DFT results

## CdSi(BO<sub>3</sub>)<sub>2</sub> [R-3]
r²SCAN results
formation energy: -2.4 eV per atom

## Ra<sub>2</sub>P<sub>2</sub>PoS<sub>5</sub> [P-1]
r²SCAN+rVV10 results
D<sub>calc</sub>: 5.16 g/cc
ΔE vs. competing phases: 48 meV/atom
cohesion energy: 4.04 eV per atom

## V<sub>2</sub>Au<sub>6</sub>AlC (001) [P2/m], alt. termination
r²SCAN results
specific surface energy: 0.9 J/m^2

## NbI3Br [P21/c], gap: HSE06, wavelength: 589, thickness: 500
HSE06 (with PBE's spin-orbit coupling added) results
calculated difference between the minimum direct and fundamental band gaps including spin–orbit coupling: 0.15 eV